Computed values

With r²SCAN+rVV10, we obtain for Sb2Se2Te (R3m, No. 160) a conventional cell volume (hexagonal axes, 15 atoms) of 435.5 Å³.

Calculations on Hg2S6SeTeZn6 (Imm2, No. 44) with DFT (r2SCAN) yield a conventional cell volume of 721.0 Å³ and a number of formula units Z of 2.